Computed values

Hf2ZrSiO8 (space group P-42m)
functional: GGA-PBEsol
median energy of the optical transitions: 8.952 eV

Mg2InSbO6 (space group R3), uniaxial strain ε = +2% along [0001]
functional: GGA-PBEsol
median energy of the optical transitions: 8.478 eV
energy relative to the unstrained cell: 2.677 meV/atom
uniaxial stress, positive in tension: 4.072 GPa

chalcopyrite CdSiAs2
functional: r²SCAN
median energy of the optical transitions: 3.805 eV

InAl2GaAs2Sb2 (space group Cm)
functional: mBJ
median energy of the optical transitions: 4.065 eV